MACE-MPA-0 (machine-learned potential) predicts that CsYbBr3 in Pm-3m has a cell volume V of 190.1 Å³ and a number of formula units Z of 1.

r²SCANh predicts that LuSBr in R-3m has a unit cell volume (hexagonal axes) of 500.6 Å³ and a number of atoms in the cell of 18.

DFT (PBEsol) gives Ta4CN in I-4m2 a cell volume of 161.1 Å³, a number of atoms in the cell of 12 and a volume per atom of 13.43 Å³.

rSCAN predicts that Ga2AlN3 in Imm2 has a conventional cell volume of 132.5 Å³ and a number of atoms in the cell of 12.

hybrid DFT (HSE06) gives Cd2ZnSeTeS in Cc a cell volume of 661.0 Å³, a number of atoms in the cell of 24 and a volume per atom of 27.54 Å³.

hybrid DFT (HSE06) gives MgAlGaSnAs4 in I-4 a cell volume V of 400.3 Å³ and a number of formula units Z of 2.

PET-OMAD-S (machine-learned potential) gives HfPd2Al in P63/mmc a volume of the unit cell (8 atoms) of 132.4 Å³.

DFT (r2SCAN) gives Ca3LaPt2 in Pmc21 a volume of the conventional unit cell (Z = 2) of 322.8 Å³ and a volume per atom of 26.90 Å³.

SCAN gives TaAl2Cu in P4/mmm a cell volume (4 atoms) of 57.73 Å³.

DFT (PBEsol) gives Cu6AlGa in Pmm2 a unit cell volume of 96.11 Å³ and a number of atoms in the cell of 8.

DFT (r2SCAN) gives Ti3Ta6Mo2W in Immm a conventional cell volume (24 atoms) of 411.4 Å³ and a volume per atom of 17.14 Å³.

PET-OMat-S (machine-learned potential) predicts that Ta3WCo2 in Fmm2 has a cell volume of 364.5 Å³ and a number of atoms in the cell of 24.

SCAN gives KYSn2O6 in Fm-3m a cell volume V (40 atoms) of 519.9 Å³.

DFT (PBEsol) predicts that anti-La2O3-type Mg3Sb2 has a unit cell volume of 129.1 Å³ and a number of atoms in the cell of 5.

r²SCAN+rVV10 gives YCl3 in C2/m a cell volume (16 atoms) of 479.4 Å³.

DFT (PBE) predicts that In4PN3 in P-43m has a unit-cell volume (Z = 1) of 147.1 Å³.

DFT (r2SCAN) gives ZrTiPd2Cu2In2 in P-4m2 a unit cell volume of 131.3 Å³ and a number of atoms in the cell of 8.

hybrid DFT (HSE06) gives SbLaO3 in R3m a unit cell volume (hexagonal axes) of 314.6 Å³, a number of formula units Z of 3 and a volume per atom of 20.98 Å³.

DFT (r2SCAN) gives Hf3Zr2Ni2 in C2/m a cell volume of 268.5 Å³ and a number of formula units Z of 2.

r²SCAN+rVV10 predicts that Cd4Te3S in Pmn21 has a volume of the unit cell of 511.4 Å³ and a number of formula units Z of 2.

DFT (PBEsol) predicts that Hf4W in I4/m has a conventional cell volume of 202.0 Å³ and a number of atoms in the cell of 10.

r²SCAN+rVV10 gives FrBi2Cl7 in Cmmm a unit cell volume of 647.0 Å³ and a number of formula units Z of 2.

PET-OMat-S (machine-learned potential) predicts that NbWAsP in Imm2 has a volume of the conventional unit cell (8 atoms) of 130.1 Å³.

RPBE predicts that niobium pentaiodide in P-1 (remark: it relaxed far from the starting structure) has a unit cell volume of 823.9 Å³ and a number of atoms in the cell of 12.

DFT (PBE) gives Lu3Co3Ga8 in Immm a unit cell volume of 470.4 Å³ and a number of formula units Z of 2.

DFT (r2SCAN) gives Sc3Rh in Immm a volume of the conventional unit cell (Z = 2) of 163.5 Å³ and a volume per atom of 20.44 Å³.

SevenNet-0 (machine-learned potential) gives Cs2NaNbSe4 in I-42m a volume of the conventional unit cell of 582.5 Å³ and a number of formula units Z of 2.

Stillinger-Weber (force field) predicts that Zn2SSe in R3m has a cell volume V (hexagonal axes) of 257.1 Å³ and a number of formula units Z of 3.

DFT (r2SCAN) gives LiCa2Rh3 in R-3m a cell volume V (hexagonal axes, 18 atoms) of 321.7 Å³ and a volume per atom of 17.87 Å³.

r²SCAN+rVV10 predicts that KZr2Te4 in C2/m has a volume of the unit cell (Z = 2) of 486.2 Å³.

DFT (r2SCAN) gives InBGaAl2As5 in R3m a unit cell volume (hexagonal axes) of 664.1 Å³ and a number of formula units Z of 3.

MACE-MPA-0 (machine-learned potential) predicts that NaAs in P4/mmm has a volume of the unit cell (Z = 1) of 41.40 Å³ and a volume per atom of 20.70 Å³.